Simulation summary

Pt2SeS3 in C2/m
functional: r2SCAN+rVV10
EFG tensor eigenvalue Vzz for Se: -7.39 ×10²¹ V/m²
electric field gradient asymmetry η at the selenium nucleus: 0.14

Cs3BSe3O12 in P2_1/c
functional: r2SCAN
EFG tensor eigenvalue Vzz for B: -0.55 ×10²¹ V/m²
electric field gradient asymmetry η at the boron nucleus: 0.90
absolute value of eQV_zz/h at the boron nucleus: 0.544 MHz
position of the highest-frequency peak in the boron NQR spectrum: 0.307 MHz

FeCo4Ni4 in I4/mmm
functional: r2SCAN
EFG tensor eigenvalue Vzz for Fe: -1.24 ×10²¹ V/m²
electric field gradient asymmetry η at the iron nucleus: 0.00
EFG tensor eigenvalue Vzz for Co: -1.36 ×10²¹ V/m²
electric field gradient asymmetry η at the cobalt nucleus: 0.62
absolute value of eQV_zz/h at the cobalt nucleus: 13.8 MHz
position of the highest-frequency peak in the cobalt NQR spectrum: 2.84 MHz

LaNiN3 in Cmmm
functional: r2SCAN
EFG tensor eigenvalue Vzz for La: 11.6 ×10²¹ V/m²
electric field gradient asymmetry η at the lanthanum nucleus: 0.67
absolute value of eQV_zz/h at the lanthanum nucleus: 58.0 MHz
position of the highest-frequency peak in the lanthanum NQR spectrum: 11.8 MHz
EFG tensor eigenvalue Vzz for Ni: -1.86 ×10²¹ V/m²
electric field gradient asymmetry η at the nickel nucleus: 0.06

HfFe4Sn in F-43m
functional: r2SCAN
EFG tensor eigenvalue Vzz for Hf: 0.00 ×10²¹ V/m²
EFG tensor eigenvalue Vzz for Fe: -9.20 ×10²¹ V/m²
electric field gradient asymmetry η at the iron nucleus: 0.00
EFG tensor eigenvalue Vzz for Sn: 0.00 ×10²¹ V/m²

Cs3B6H12Se4Br in P6_3mc
functional: r2SCAN
EFG tensor eigenvalue Vzz for Cs: 3.55 ×10²¹ V/m²
electric field gradient asymmetry η at the cesium nucleus: 0.89
absolute value of eQV_zz/h at the cesium nucleus: 0.294 MHz
position of the highest-frequency peak in the cesium NQR spectrum: 0.058 MHz
EFG tensor eigenvalue Vzz for Br: 0.056 ×10²¹ V/m²
electric field gradient asymmetry η at the bromine nucleus: 0.00

Ru2Rh4Pt3 in C2/m
functional: r2SCAN
EFG tensor eigenvalue Vzz for Ru: 1.21 ×10²¹ V/m²
electric field gradient asymmetry η at the ruthenium nucleus: 0.48
absolute value of eQV_zz/h at the ruthenium nucleus: 13.4 MHz
position of the highest-frequency peak in the ruthenium NQR spectrum: 3.87 MHz

KHgSb in P6_3/mmc
functional: r2SCAN+rVV10
EFG tensor eigenvalue Vzz for K: 0.08 ×10²¹ V/m²
electric field gradient asymmetry η at the potassium nucleus: 0.00
absolute value of eQV_zz/h at the potassium nucleus: 0.113 MHz
position of the highest-frequency peak in the potassium NQR spectrum: 0.057 MHz
EFG tensor eigenvalue Vzz for Sb: -34.6 ×10²¹ V/m²
electric field gradient asymmetry η at the antimony nucleus: 0.00